First-principles data

When Ag$_5$Al$_2$ (I4/mmm, #139) (pressurized to 7.5 GPa) is calculated with optB88-vdW, the DOS near E$_F$ (about ±0.2 eV) is 0.226 states/eV per atom.

When Mo$_2$Ag$_3$Co$_3$ (Amm2, #38) is calculated with OFR2 (remark: doubtful), the DOS near E$_F$ (about ±0.2 eV) is 0.959 states/eV per atom, the spin polarization near the Fermi level is -0.33 % and the largest local magnetic moment (spin contribution) is 1.035 μB.